DFT results

We ran GGA-PBEsol on CuNi$_{3}$ (Pmmn, orthorhombic) and found that its cell volume V is 84.85 Å³ and its number of atoms in the cell is 8.

When Mo$_{2}$W$_{3}$Ta$_{3}$ (Cmm2, orthorhombic) is calculated with MACE-MPA-0 (machine-learned potential), the unit cell volume (16 atoms) is 267.4 Å³.

We ran revPBE+D3(BJ) on In2CTe (Cm) and found that its unit cell volume (Z = 2) is 196.4 Å³.

When Zn$_{2}$Sc$_{2}$Ba (Cmmm, orthorhombic) is calculated with HSE, the volume of the conventional unit cell is 276.2 Å³ and the number of formula units Z is 2.

We ran r2SCAN+U on MnZrO3 (R3c) and found that its unit cell volume (hexagonal axes) is 366.6 Å³ and its number of atoms in the cell is 30.

When C$_{16}$H$_{48}$Ge$_{4}$Ga$_{2}$P$_{2}$ (P-1, triclinic) is calculated with rVV10, the volume of the conventional unit cell (72 atoms) is 712.4 Å³.

When slaked lime (P-3m1, trigonal) is calculated with revPBE+D3, the unit cell volume (Z = 1) is 53.10 Å³ and the volume per atom is 10.62 Å³.

We ran SCAN on NaNCO (R3m, rhombohedral) and found that its conventional cell volume (hexagonal axes, Z = 3) is 162.2 Å³.